At the MS2 level, Al2PAs (space group P2_1/m) (remark: doubtful: it includes the strain energy of another functional's geometry) shows a formation energy of -0.40 eV per atom.

At the HSE06 hybrid DFT level, Rb2UBr6 (space group Fm-3m) (+4.5% biaxial strain in the (001) plane, other dimensions held) (remark: doubtful) shows a density of states within about 0.2 eV of the Fermi level of 0.623 states/eV per atom and a spin polarisation near the Fermi level of 100 %.

At the r2SCAN meta-GGA level, NiRhSn2 (space group Pmc2_1) shows a formation energy of -0.31 eV per atom.

According to r2SCAN meta-GGA, Hf3Co4P4 (space group Immm) has a field gradient Vzz (Co) of 1.87 ×10²¹ V/m², a field gradient's asymmetry (Co) of 0.79, a quadrupole coupling size (Co) of 19.0 MHz and a highest NQR line (Co) of 3.79 MHz.

At the r2SCAN with HSE06 band edges level, Re3Y on amorphous HfO2 (remark: a learned potential made the glass; doubtful) shows a hole barrier of 4.368 eV.

According to DFT (PBEsol), SrPd2P4 (space group I4/mmm) has a density of states within about 0.2 eV of the Fermi level of 0.180 states/eV per atom, a shear modulus (Hill average) of 35.49 GPa, a Young's modulus (Hill average) of 95.73 GPa, an elastic constant C11 of 189.2 GPa, an elastic constant C12 of 51.77 GPa and an elastic constant C13 of 78.15 GPa.

At the r2SCAN meta-GGA level, Th3N4 (space group R-3m) (at 600 K) shows a lattice thermal conductivity (a) of 3.0 W/(m K), a lattice thermal conductivity (b) of 3.0 W/(m K) and a lattice thermal conductivity (c) of 2.4 W/(m K).

At the r2SCAN meta-GGA level, NiPd5 (space group R32) shows a field gradient Vzz (Ni) of 4.79 ×10²¹ V/m², a field gradient's asymmetry (Ni) of 0.00, a quadrupole coupling size (Ni) of 18.8 MHz and a highest NQR line (Ni) of 9.38 MHz.

At the r2SCAN meta-GGA level, LaAgAl3 (space group I4mm) shows a bulk modulus of 82 GPa.

According to r2SCAN meta-GGA, Ba2Au6AlBi (space group R-3m) has an electrons per atom (filled shells, Ba 5p) of 6.0, a band centre from the Fermi level (filled shells, Ba 5p) of -14.13 eV, an electrons per atom (filled shells, Au 5d) of 9.8, a band centre from the Fermi level (filled shells, Au 5d) of -4.52 eV, an electrons per atom (filled shells, Al 3p) of 2.7 and a band centre from the Fermi level (filled shells, Al 3p) of -3.79 eV.

At the r2SCAN meta-GGA level, Y3PdZn3 (space group Imm2) shows a states at the Fermi level of 0.77 per eV per atom.

At the r2SCAN meta-GGA level, TiCu5Ga2 (space group P4/mmm) shows an elastic constant (C11) of 255 GPa, an elastic constant (C12) of 49.1 GPa, an elastic constant (C13) of 136 GPa, an elastic constant (C33) of 169 GPa, an elastic constant (C44) of 91.5 GPa and an elastic constant (C66) of 6.2 GPa.

At the r2SCAN meta-GGA level, CuAlGeS4 (space group I-4) shows a largest longitudinal e of 0.16 C/m², a largest longitudinal d of 2.1 pC/N, a largest shear d of 5.7 pC/N, a size of hydrostatic d of 0.0 pC/N, a largest longitudinal g of 27.9 mV m/N and a largest thickness coupling k2 of 0.3 %.

At the PET-OMAD-S (machine-learned potential) level, Ti2SiGe (space group Amm2) shows a lowest optical phonon at the zone centre (negative if imaginary) of 151.7 cm⁻¹.

According to r2SCAN meta-GGA, YZn5 (space group P6/mmm) has a formation energy of -0.34 eV per atom.

According to DFT (PBEsol), Ba2Pt (space group R-3m) (remark: without LO-TO splitting) has a highest zone-center phonon frequency of 106 cm⁻¹.

At the DD-RSH-CAM with spin-orbit coupling level, Ba8O(O2)7 (space group I4mm) shows a calculated excess of the least direct gap over the band gap by DD-RSH-CAM of 0.06 eV.

At the r2SCAN meta-GGA level, the (331) surface plane of Sc6Al2O (space group Fm-3m) shows a work function of 3.32 eV.

At the HSE06 hybrid DFT level, RbTl(SO4)2 (space group R32) shows a calculated band gap of 3.89 eV.

At the r2SCAN meta-GGA level, Ba3AgPdO6 (space group R-3c) (remark: has imaginary modes; may be too low, without LO-TO splitting) shows a highest phonon frequency of 545 cm-1.

At the r2SCAN+rVV10 level, C4H7NO2S (space group P2_12_12_1) shows a mean Bader basin volume (C) of 7.4 Å³, a mean Bader basin volume (H) of 4.8 Å³, a mean Bader basin volume (O) of 17.0 Å³, a mean Bader basin volume (N) of 10.3 Å³ and a mean Bader basin volume (S) of 25.3 Å³.

According to r2SCAN meta-GGA, WCrSi4 (space group P4/mmm) has an absorption of a small sphere in water (400 to 700 nm) of 4.0 μm²/μm³ and an absorption of a small sphere in water (700 to 1350 nm) of 1.6 μm²/μm³.

At the r2SCAN meta-GGA level, the (121) surface plane of Fe4Ga (space group I4/m) (outermost layer Fe4Ga, subsurface Fe4Ga) shows a tensile surface stress averaged over directions of 1.8 N/m.

At the r2SCAN meta-GGA level, GdYScSbO7 (space group Imma) shows a volume of 12.7 Å³ per atom.

At the r2SCAN meta-GGA level, Sc4CN3 (space group P4/mmm) shows a shear modulus of 134 GPa and a Young's modulus of 328 GPa.

At the r2SCAN meta-GGA level, PdSO4 (space group P42/m) shows a rms displacement at 298 K (Pd, c) of 0.075 Å, a rms displacement at 298 K (Pd, perpendicular to c) of 0.097 Å, a rms displacement at 298 K (S, c) of 0.070 Å, a rms displacement at 298 K (S, perpendicular to c) of 0.099 Å, a rms displacement at 298 K (O, c) of 0.098 Å and a rms displacement at 298 K (O, perpendicular to c) of 0.116 Å.

According to v2-sregTM, ScIrCoSn (space group F-43m) has a net magnetic moment of 0.26 μB per atom.

At the r2SCAN+U level, CuV2(PO4)3 (space group C2) shows an electrons per atom (filled shells, O 2p) of 5.0 and a band centre from the Fermi level (filled shells, O 2p) of -4.89 eV.

At the N12 level, a neutral H interstitial in In3Ga3AlSb7 (space group Cm) (42-atom cell) (remark: doubtful) shows a net spin moment of the cell of 0.375 μB and a largest spin moment on one atom of 0.050 μB.

According to r2SCAN+rVV10, AgBiSe2 (space group P-3m1) has a mean electron effective mass of 0.19 electron masses.

At the r2SCAN+SOC level, LiYGa4 (space group P-6m2) (remark: The undoped crystal's own electrons and holes change the coefficient by 10 μV/K or more up to 10²⁰ per cm³ at 300 K, up to 10²⁰ at 600 K and up to 10²⁰ at 900 K, and the second set's often at heavier doping and lower temperature too. Those values, of which some even have their sign reversed, hang on the overlap, and on giving electrons and holes the same relaxation time. r2SCAN can close a real gap. HSE06 gives these bands no gap) shows a undoped conductivity over relaxation time (a, 300 K) of 69 ×10¹⁸ per Ω m s, a undoped conductivity over relaxation time (a, 600 K) of 72 ×10¹⁸ per Ω m s, a undoped conductivity over relaxation time (a, 900 K) of 79 ×10¹⁸ per Ω m s, a undoped conductivity over relaxation time (c, 300 K) of 56 ×10¹⁸ per Ω m s, a undoped conductivity over relaxation time (c, 600 K) of 57 ×10¹⁸ per Ω m s and a undoped conductivity over relaxation time (c, 900 K) of 60 ×10¹⁸ per Ω m s.

According to r2SCAN meta-GGA, Y2RuIrGa (space group Imm2) has a mean Bader charge (Y) of 1.64 e, a mean Bader charge (Ru) of -1.40 e, a mean Bader charge (Ir) of -1.85 e and a mean Bader charge (Ga) of -0.04 e.